## Nb6Cr7 (#166)
r²SCAN results
bulk modulus B: 133 GPa

## Ti5Ru4Rh (P4/mmm)
r²SCAN results
E_form: -0.83 eV per atom

## Sr2Ca5Sn3N2 (#65)
r²SCAN results
C11: 105 GPa
C12: 24.2 GPa
C13: 26.0 GPa
C22: 70.9 GPa
C23: 25.0 GPa
C33: 98.7 GPa

## Ga10ON8(0001) slab (#156)
r²SCAN results
E_surf: 0.31 J/m2

## Ti4GeSi3 (P21/m), at 600 K
r²SCAN results
50% thermal conductivity accumulation frequency: 93 cm⁻¹
90% thermal conductivity accumulation frequency: 202 cm⁻¹

## Ti5Ge (Cmmm), (010) surface, 6.4 Å film
HSE06 results
calculated bandgap energy: 0.00 eV

## GaHf2NbO8(114) slab (#121)
GGA-PBEsol results
E_surf: 1.34 J/m2

## GdFe3(BO3)4 (R32)
optB88-vdW results
calculated bandgap energy: 0.99 eV